Calculated properties

r2SCAN+rVV10 run on Ac2Cs3NpSe6 (C2/m) finished: Cs 5p orbital occupancy per atom = 6.0, occupied Cs 5p band centre relative to the VBM = -9.03 eV, Ac 6d orbital occupancy per atom = 1.8, Ac 5f orbital occupancy per atom = 0.4, occupied Ac 5f band centre relative to the VBM = -2.13 eV, Np 6d orbital occupancy per atom = 1.8
DFT (r2SCAN) run on FeLa4Mg (F-43m) finished: La 5d orbital occupancy per atom = 2.4, La 5d-band center vs. EF (occupied states) = -1.15 eV, La 4f orbital occupancy per atom = 0.1, La 4f-band center vs. EF (occupied states) = -0.85 eV, Fe 3d orbital occupancy per atom = 6.7, Fe 3d-band center vs. EF (occupied states) = -2.16 eV
r2SCAN+rVV10 run on Cs3SbSe4 (Pnma) finished: Cs 5p orbital occupancy per atom = 6.0, occupied Cs 5p band centre relative to the VBM = -7.63 eV, Sb 5s orbital occupancy per atom = 1.4, occupied Sb 5s band centre relative to the VBM = -9.85 eV, Sb 5p orbital occupancy per atom = 2.6, Se 4p orbital occupancy per atom = 4.9
DFT (r2SCAN) run on GeMgNiRh (F-43m) finished: Ge 4p orbital occupancy per atom = 3.3, Ge 4p-band center vs. EF (occupied states) = -4.60 eV